chalcopyrite CuInTe$_{2}$; PBE; unit cell volume (16 atoms): 501.0 Å³
Ta$_{2}$CrC$_{3}$ [Immm, no. 71]; PBE; volume of the unit cell (Z = 2): 127.6 Å³
Mg$_{5}$N$_{2}$Te$_{2}$ [P4/mmm, no. 123]; r2SCAN+rVV10; unit cell volume (Z = 1): 160.0 Å³
C$_{12}$H$_{8}$O$_{4}$ [P-1, no. 2]; r2SCAN+rVV10; cell volume V: 502.6 Å³; number of formula units Z: 2
La$_{4}$RuAg$_{3}$ [Pmm2, no. 25]; HSE06; volume of the unit cell: 222.9 Å³; number of atoms in the cell: 8; volume per atom: 27.86 Å³
YCu$_{4}$ [I4/mmm, no. 139]; PET-OMAD-S (machine-learned potential); volume of the conventional unit cell: 149.1 Å³; number of formula units Z: 2
TiP-type HfP; PBEsol; volume of the unit cell (Z = 4): 140.1 Å³
CeNCl [R-3m, no. 166]; r2SCAN+rVV10; volume of the conventional unit cell (hexagonal axes, Z = 6): 368.1 Å³
SrCuAuO$_{4}$ [C2/c, no. 15]; HSE06; volume of the unit cell: 363.7 Å³; number of atoms in the cell: 28; volume per atom: 12.99 Å³
AuGa [P2$_{1}$/m, no. 11]; optPBE-vdW (remark: doubtful: it relaxed to a cell whose proportions differ from the given one's by over 8%); cell volume V: 76.86 Å³; number of atoms in the cell: 4
AsP5 [Cm]; r2SCAN+rVV10; conventional cell volume (Z = 2): 248.6 Å³
CdZn3TeSSe2 [Amm2]; HSE06; unit cell volume: 402.9 Å³; number of formula units Z: 2